Simulation summary

- Ba₃Mn₂S₆ in I4/mmm, tetragonal: r2SCAN+rVV10 log moment slope with log volume 0.29, hydrostatic bulk modulus 54.2 GPa
- YV2Ga4 in I4/mmm: r²SCAN log moment slope with log volume 2.05, hydrostatic bulk modulus 99.9 GPa
- MnPd₄Au in Cmmm, orthorhombic: r²SCAN log moment slope with log volume 0.27, hydrostatic bulk modulus 165 GPa
- CoNi₃Al₄ in P4/mmm, tetragonal: r²SCAN log moment slope with log volume 3.39, hydrostatic bulk modulus 176 GPa
- Ti₃VSe₆ in R3̄, rhombohedral: r²SCAN log moment slope with log volume 2.13, hydrostatic bulk modulus 55.7 GPa
- LiO2 in P21/c: r²SCAN log moment slope with log volume 0.07, hydrostatic bulk modulus 27.8 GPa
- Mo₂Mn₂₁C₆ in Fm3̄m, cubic: r²SCAN log moment slope with log volume 2.03, hydrostatic bulk modulus 151 GPa
- V₄CrAl in C2/m, monoclinic: r²SCAN log moment slope with log volume 4.49, hydrostatic bulk modulus 118 GPa
- Ni₃ZrS₃ in R3̄, rhombohedral: r²SCAN log moment slope with log volume 1.19, hydrostatic bulk modulus 127 GPa
- Ti₆MoCo in I4/mmm, tetragonal: r²SCAN log moment slope with log volume 3.22, hydrostatic bulk modulus 117 GPa
- YMnAl₃ in Pnma, orthorhombic: r²SCAN log moment slope with log volume 0.98, hydrostatic bulk modulus 77.6 GPa
- Sc₂Zr in C2/c, monoclinic: r²SCAN log moment slope with log volume 8.53, hydrostatic bulk modulus 65.6 GPa
- V₃Mo₂Cr₂ in C2/m, monoclinic: r²SCAN log moment slope with log volume 6.04, hydrostatic bulk modulus 172 GPa